Formula	Symmetry	Functional	Result
orthorhombic Br4 Li2 Mg1	Cmmm, No. 65	PET-OMat-S (machine-learned potential)	conventional cell volume (14 atoms) 340.2 Å³
BaMgCu2	R-3m	BEEF-vdW	cell volume V (hexagonal axes, Z = 3) 308.7 Å³; volume per atom 25.72 Å³
Cu3As	P63/mmc	DFT-PBEsol	cell volume V (8 atoms) 107.8 Å³; volume per atom 13.48 Å³
orthorhombic Al1 O3 Sc1	Pmn2₁, No. 31	SevenNet-0 (machine-learned potential)	unit cell volume (Z = 2) 167.4 Å³
monoclinic Br5 Mn1 Pb1 Rb1	C2/c, No. 15	r2SCAN+U+rVV10	unit cell volume (32 atoms) 1175 Å³; volume per atom 36.73 Å³
rhombohedral Pb4 S3 Se1	R3̄m, No. 166	DFT-r2SCAN	unit cell volume (hexagonal axes) 656.0 Å³; number of atoms in the cell 24
triclinic Al1 Mn1 O5 Zr1	P1̄, No. 2	r2SCAN+U	unit cell volume 361.9 Å³; number of atoms in the cell 32; volume per atom 11.31 Å³
orthorhombic F4 Li1 V1	Cmmm, No. 65	SevenNet-l3i5 (machine-learned potential)	conventional cell volume (Z = 2) 138.9 Å³
monoclinic Ba2 Bi2 Ge1	C2/m, No. 12	DFT-r2SCAN	volume of the unit cell (Z = 4) 750.3 Å³
tetragonal Cd1 S4 Ti1 Tl2	I4̄2m, No. 121	DFT-r2SCAN	cell volume V 402.8 Å³; number of atoms in the cell 16
Ca2SiGeO6	Fm-3m	rigid-ion Morse (force field)	conventional cell volume 403.2 Å³; number of atoms in the cell 40; volume per atom 10.08 Å³
orthorhombic C1 Re2 Si1 Y1	Cmcm, No. 63	PET-OMat-S (machine-learned potential)	conventional cell volume (20 atoms) 314.3 Å³; volume per atom 15.71 Å³
tetragonal Al2 Mg1 N4 Si1	I4̄2m, No. 121	r2SCANh	unit-cell volume (16 atoms) 166.7 Å³
monoclinic S4 Sn1 W1	P2/m, No. 10	rev-vdW-DF2	unit cell volume 126.3 Å³; number of formula units Z 1; volume per atom 21.05 Å³
ZrZnInAl	Pmmm	DFT-r2SCAN	volume of the unit cell 73.40 Å³; number of formula units Z 1
orthorhombic Hg1 O4 S1	Pmn2₁, No. 31	r2SCAN0	volume of the unit cell (Z = 2) 151.2 Å³
rhombohedral S1 Se1 Zn2	R3m, No. 160	DFT-PBEsol	unit-cell volume (hexagonal axes) 249.0 Å³; number of formula units Z 3; volume per atom 20.75 Å³
Ba2YAgO4	P4/mmm	PET-OMat-S (machine-learned potential)	unit cell volume 165.5 Å³; number of formula units Z 1; volume per atom 20.69 Å³
BaAg5	P6/mmm	DFT-PBEsol	cell volume 129.8 Å³; number of atoms in the cell 6
Sr2CaSi2	Immm	DFT-r2SCAN	volume of the unit cell (Z = 2) 293.8 Å³
orthorhombic Fe1 Li3 O4	Cmmm, No. 65	r2SCAN+U	conventional cell volume 129.3 Å³; number of atoms in the cell 16
trigonal C1 N1 Nb4	P3̄m1, No. 164	AM05	volume of the conventional unit cell 81.33 Å³; number of atoms in the cell 6
hexagonal-diamond Ge	-	Tersoff (force field)	volume of the conventional unit cell 90.50 Å³; number of atoms in the cell 4; volume per atom 22.63 Å³
monoclinic N2 O2 Si2 Sr1	P2₁, No. 4	DFT-PBE	conventional cell volume (14 atoms) 187.0 Å³; volume per atom 13.36 Å³
orthorhombic Ge4 Mo3 Si4 V1	Imm2, No. 44	DFT-r2SCAN	volume of the conventional unit cell (24 atoms) 337.7 Å³
wurtzite SiGe	P6₃mc, No. 186	DFT-r2SCAN	unit cell volume 85.56 Å³; number of atoms in the cell 4
trigonal Cs1 Li1 P2 Zn2	P3̄m1, No. 164	vdW-DF	conventional cell volume (6 atoms) 136.6 Å³
rocksalt CsBr	Fm3̄m, No. 225	DFT-PBE	unit cell volume (Z = 4) 404.2 Å³; volume per atom 50.52 Å³
orthorhombic Sb₂Se₃	-	r2SCAN+rVV10	unit cell volume (Z = 4) 556.0 Å³
B2NP	P-6m2	DFT (LDA)	unit cell volume 51.47 Å³; number of atoms in the cell 4
orthorhombic Nd1 Se3 Yb1	Cmcm, No. 63	r2SCAN+rVV10	unit cell volume (Z = 4) 522.4 Å³; volume per atom 26.12 Å³
tetragonal Hg1 Pb3 S5 Sn1	I4mm, No. 107	PET-MAD-S 1.6 (machine-learned potential)	cell volume (Z = 2) 517.0 Å³; volume per atom 25.85 Å³